Computed values

tetragonal La₂MnIr₄As₃ (lanthanum manganese iridium arsenide) (P-4m2) | HSE | calculated band gap Eg 0.00 eV
tetragonal Ce₂SbON (I-4m2) | r²SCAN | calculated band gap Eg 0.18 eV
orthorhombic K₂CaTe₂ (potassium calcium telluride) (Ibam) | HSE | calculated band gap Eg 3.00 eV
orthorhombic intermetallic YNi₃Al₂ (Cmmm) | HSE | calculated band gap Eg 0.00 eV
tetragonal UCo₂Ge₂ (uranium cobalt germanide) (I4/mmm) | HSE | calculated band gap Eg 0.00 eV [experiment: band gap = 0 eV (LT, ThCr2Si2 type, a metal, no gap)]
hexagonal ordered Ba₀.₅Sr₀.₅Ni₂Ge (P-6m2) | r²SCAN | calculated band gap Eg 0.00 eV
monoclinic Lu₂MoO₆ (lutetium molybdenum oxide) (C2/c) | HSE | calculated band gap Eg 3.19 eV
trigonal NiMo₂O₇ (nickel molybdenum oxide) (P-3) | r²SCAN+U+rVV10 | calculated band gap Eg 2.52 eV
orthorhombic HfSnO₄ (hafnium tin oxide) (Pmmm) | MN15-L | calculated band gap Eg 3.26 eV
trigonal Ti₅C₄H (P3m1) | r²SCAN | calculated band gap Eg 0.00 eV
cubic intermetallic CaLiScIn (F-43m), in the CaMgScIn lattice | optB88-vdW | calculated band gap Eg 0.00 eV
orthorhombic Na₂CoF₄ (sodium cobalt fluoride) (Pbam) | HSE | calculated band gap Eg 5.08 eV